First-principles data

Zr₄InAlC₂ (P-6m2, no. 187)
functional: r²SCAN
interband ε_2 at 0.5 eV: 22
interband ε_2 at 0.75 eV: 24
interband ε_2 at 1 eV: 24
interband ε_2 at 1.25 eV: 17
interband ε_2 at 1.5 eV: 19
interband ε_2 at 2 eV: 16

CdThSe₃ (Cmcm, no. 63)
functional: HSE
computed energy gap: 1.71 eV